Crystal, Space group, Theory, Result
ScAu2Zn, "Fm-3m, No. 225", r2SCAN, unit cell volume 277.9 Å³; number of atoms in the cell 16
GaS, "P63mc, No. 186", vdW-DF-C09, unit cell volume (16 atoms) 344.2 Å³
La2YIn3Se6, C2/m, PET-OMAD-S (machine-learned potential), unit cell volume (Z = 2) 699.2 Å³
MgCd2Se3, Cmc21, r2SCAN+rVV10, unit cell volume 661.9 Å³; number of atoms in the cell 24
ordered CoSi1.5Ge0.5, "Pn-3m, No. 224", r2SCAN, unit cell volume (12 atoms) 155.5 Å³; volume per atom 12.96 Å³
ordered Na0.75Li0.25Br0.75Cl0.25, "R3m, No. 160", PET-OMat-S (machine-learned potential), "unit cell volume (hexagonal axes, 24 atoms) 764.8 Å³"
CdHgZnTe3, "Imm2, No. 44", PET-OMAD-S (machine-learned potential), unit cell volume (12 atoms) 386.3 Å³
ilmenite AgBiO3, -, PBEsol, "unit cell volume (hexagonal axes, 30 atoms) 432.3 Å³"